{"formula": "Na₂Sn₂Se₃", "sg": "P2₁/c", "xc": "r2SCAN+rVV10", "theoretical energy gap [eV]": 1.3}
{"formula": "CaC₂N₂Se₂", "sg": "C2/c", "case": "uniaxial [010] strain of +1.2%", "xc": "HSE", "min. optical phonon freq. at Γ (imag. as negative) [1/cm]": 46.44}
{"formula": "wurtzite-stannite Cu₂MnSiS₄", "case": "at 600 kelvin", "xc": "r²SCAN", "heat-carrier mean free path (median) [nm]": 53, "v_median of heat-carrying phonons [km s⁻¹]": 2.5, "median lifetime of heat-carrying phonons [ps]": 14}
{"formula": "Sr2MgSb2", "sg": "Cmc21", "case": "(100) surface, 7.1 Å film", "xc": "HISS", "surface EA [eV]": 3.2}
{"formula": "Sc₃NS₂", "sg": "P-3m1", "xc": "r²SCAN", "density of electronic states at εF [per eV per atom]": 0.38}
{"formula": "amorphous Si84H8N8 at 2.337 g/cm³", "xc": "r2SCAN+rVV10", "remark": "a learned potential made the glass", "harmonic specific heat at 100 K [J g⁻¹ K⁻¹]": 0.290, "harmonic specific heat at 150 K [J g⁻¹ K⁻¹]": 0.460, "harmonic specific heat at 200 K [J g⁻¹ K⁻¹]": 0.590, "harmonic specific heat at 250 K [J g⁻¹ K⁻¹]": 0.683, "harmonic specific heat at 300 K [J g⁻¹ K⁻¹]": 0.749, "harmonic specific heat at 400 K [J g⁻¹ K⁻¹]": 0.833}
{"formula": "MoPt4", "sg": "I4/m", "case": "-1.2% biaxial strain in the (001) plane", "xc": "r²SCAN", "cell length a [Å]": 6.168, "length of lattice vector c [Å]": 3.962, "crystal density [g cm⁻³]": 19.31, "average nearest-neighbor distance [Å]": 2.734, "minimum first-shell distance around Mo [Å]": 2.755, "distance from Mo to its farthest first-shell neighbor [Å]": 2.765}
{"formula": "Cs₂Mg₃NpF₁₂", "sg": "R-3m", "xc": "r²SCAN", "Np spin moment magnitude (with SOC) [μB]": 2.46}
{"formula": "Ca₄Ir₂Ni₂AlGa", "sg": "C2", "xc": "MACE-MPA-0 (machine-learned potential)", "average volume per atom [Å3/atom]": 20}
{"formula": "Mn2ZrAl", "sg": "Fm-3m", "xc": "r²SCAN", "Mn local moment [μB]": 3.37, "Zr local moment [μB]": -0.61, "Al local moment [μB]": -0.12}
{"formula": "HgP₂", "sg": "P2₁/c", "xc": "r²SCAN", "compression modulus [GPa]": 61}
{"formula": "CaCuF4", "sg": "I4/mcm", "xc": "r²SCAN", "splitting between the top valence band and the next same-spin band [eV]": 0.00}
{"formula": "Sr2CaTeO6", "sg": "P21/c", "case": "at 600 K", "xc": "r²SCAN", "heat-carrier mean free path (median) [nm]": 13, "v_median of heat-carrying phonons [km s⁻¹]": 3.2, "median lifetime of heat-carrying phonons [ps]": 4.0}
{"formula": "Cu2SnTe3", "sg": "Imm2", "xc": "MN15-L", "density of states within about 0.2 eV of the Fermi energy [states/eV per atom]": 0.066}
{"formula": "La₆InAgZn₄", "sg": "I4/mmm", "xc": "GGA-PBEsol", "compression modulus [GPa]": 53}
{"formula": "PdSn₄ contact on Ge(110)", "xc": "r2SCAN with HSE06 band edges", "remark": "this method failed its lab check", "electron Schottky barrier [eV]": 0.66, "hole Schottky barrier [eV]": -0.01}
{"formula": "Pb₄SSe₂Te", "sg": "P2/m", "xc": "HSE", "theoretical smallest valence-to-conduction band gap at the same k-point [eV]": 0.639}
{"formula": "Y₂P₄O₁₃", "sg": "C222₁", "case": "(1 0 0)-oriented surface, terminated by half a plane of O, with 2 O (out of PO₂), half a plane of Y₂P₂O₄, P (out of PO₂), half a plane of O and O beneath, from the bulk band edges", "xc": "HSE", "surface EA [eV]": 1.8}
{"formula": "amorphous 67.6In₂O₃–12Al₂O₃–14.8SnO₂–5.6Ga₂O₃ (mol%)", "xc": "r2SCAN+rVV10", "remark": "a learned potential made the glass", "Cahill–Pohl κ_min at 300 K [W m-1 K-1]": 0.94, "high-T Cahill-Watson-Pohl minimum thermal conductivity [W m-1 K-1]": 1.1, "vL [km s⁻¹]": 5.20, "shear-wave velocity VS [km s⁻¹]": 2.62}
{"formula": "film of trigonal CaCd₂P₂(0001) on trigonal MgO₂H₂(0001)", "xc": "r2SCAN+rVV10", "work per unit area to separate the interface into two free surfaces [J m-2]": 0.496, "d_min (film–substrate) [Å]": 2.39, "interfacial dipole energy [eV]": 1.94}
{"formula": "Ti₃MoIr", "sg": "Cmcm", "xc": "r²SCAN", "net magnetization [μ_B/atom]": 0.0}
{"formula": "Cs₂TlUBr₆", "sg": "Pmmn", "xc": "r2SCAN+U", "ΔHf [eV/atom]": -1.7}
{"formula": "Ti₃SnC₂ MAX phase", "sg": "P6₃/mmc", "xc": "r²SCAN", "theoretical SOC-corrected band gap [eV]": 0.00}
{"formula": "NiIr₅Ga₄", "sg": "P4/mmm", "xc": "r²SCAN", "ΔHf [eV/atom]": -0.3}
{"formula": "YbPd2Si2", "sg": "I4/mmm", "xc": "r²SCAN", "hydrostatic bulk modulus [GPa]": 125}
{"formula": "Sc5PdAl4", "sg": "P4/mmm", "case": "on the lattice of Sc5PdGa4", "xc": "r²SCAN", "G_VRH [GPa]": 43.53, "Hill-averaged Young's modulus [GPa]": 113.4, "elastic tensor component C11 [GPa]": 116.3, "elastic tensor component C12 [GPa]": 91.18, "elastic tensor component C13 [GPa]": 81.78, "elastic tensor component C33 [GPa]": 118.5}
{"formula": "tetragonal CsAuCl₃ perovskite", "sg": "I4/mmm", "xc": "vdW-DF-cx", "theoretical energy gap [eV]": 0.5}
{"formula": "SmCrB4", "sg": "Pbam", "case": "(010) surface, ending in 2 B over Sm", "xc": "r²SCAN", "WF [eV]": 3.9}
{"formula": "Hg7S6Se", "sg": "R3m", "xc": "PET-OMAD-S+D3(BJ) (machine-learned potential)", "compression modulus [GPa]": 62}
{"formula": "VAl₁₀", "sg": "Fd-3m", "xc": "r²SCAN", "square root of the per-axis mean-square displacement (MSD) of V at 298 K [Å]": 0.058, "square root of the per-axis mean-square displacement (MSD) of Al at 298 K [Å]": 0.092}
{"formula": "Rb₂CuSbSe₄", "sg": "I-4", "xc": "HSE", "ΔHf [eV/atom]": -0.7}
{"formula": "AgZn2F6", "sg": "P42/mnm", "xc": "r²SCAN", "net magnetization [μ_B/atom]": 0.0}